Computed values

* LuOF (R-3m): r2SCAN volume of the conventional unit cell (hexagonal axes) 222.8 Å³, number of atoms in the cell 18
* orthorhombic Mn$_4$Hf$_2$Si$_5$ (Ibam): r2SCAN cell volume V (44 atoms) 611.6 Å³
* tetragonal TaW$_7$ (P$\bar{4}$m2): EAM (force field) cell volume V (Z = 1) 134.5 Å³
* LiFe6P4 (P-6m2): PBE unit-cell volume (11 atoms) 124.7 Å³
* orthorhombic HfGaP$_2$F (Amm2): r²SCAN+D3(BJ) unit cell volume 186.6 Å³, number of atoms in the cell 10
* rhombohedral HfSeH$_2$ (R$\bar{3}$m): r²SCAN+D3(BJ) unit cell volume (hexagonal axes, 24 atoms) 304.8 Å³, volume per atom 12.70 Å³
* NbAs (P63/mmc): TPSS cell volume (4 atoms) 70.44 Å³, volume per atom 17.61 Å³
* hexagonal Ga$_2$N (P6$_3$mc): r²SCAN+SOC volume of the unit cell (Z = 2) 74.52 Å³
* CdSb2 (Pna21): PET-OMAD-S (machine-learned potential) volume of the unit cell 421.5 Å³, number of atoms in the cell 12
* CsB3O5 (P212121): HSE06+D3 cell volume V (Z = 4) 479.5 Å³
* HfNbO4 (R-3m): SevenNet-0 (machine-learned potential) cell volume V (hexagonal axes, 18 atoms) 194.3 Å³, volume per atom 10.79 Å³
* monoclinic GaAl$_7$Co$_6$ (Pm): MACE-MPA-0 (machine-learned potential) volume of the conventional unit cell 181.3 Å³, number of formula units Z 1, volume per atom 12.95 Å³
* GdLuCo2Si2 (Imma): HSE06 volume of the unit cell 408.9 Å³, number of atoms in the cell 24
* pyrite FeS2 (Pa-3): rVV10 volume of the conventional unit cell (Z = 4) 164.2 Å³
* Au3Al (Imm2): PET-OMat-S (machine-learned potential) (remark: doubtful: it relaxed to a cell whose proportions differ from the given one's by over 8%) conventional cell volume 140.1 Å³, number of atoms in the cell 8
* rhombohedral AlGa$_3$P$_3$Sb (R3m): HSE06 cell volume (hexagonal axes, 24 atoms) 537.5 Å³
* In2GeO2 (P21/m): r2SCAN unit-cell volume 220.1 Å³, number of atoms in the cell 10
* Nb2Ti2CN3 (Pm): r2SCAN cell volume 84.05 Å³, number of formula units Z 1
* AlSbO4 (P21): HISS+SOC unit cell volume (12 atoms) 243.5 Å³
* tetragonal Ni$_2$Fe$_3$Mn$_2$ (I4mm): MACE-MPA-0 (machine-learned potential) unit cell volume (Z = 2) 157.1 Å³, volume per atom 11.22 Å³
* tetragonal PbGeO$_4$ (I4$_1$md): MACE-MPA-0 (machine-learned potential) volume of the conventional unit cell 294.3 Å³, number of formula units Z 4
* PbFCl-type BiOBr: r²SCAN+rVV10 volume of the unit cell (6 atoms) 125.3 Å³
* tetragonal AlInZn (P4/nmm): r2SCAN unit cell volume 113.8 Å³, number of atoms in the cell 6, volume per atom 18.96 Å³
* monoclinic Al$_8$Te$_2$Se$_3$S$_3$ (Cm): PET-OMAD-S+D3(BJ) (machine-learned potential) unit-cell volume 755.6 Å³, number of formula units Z 2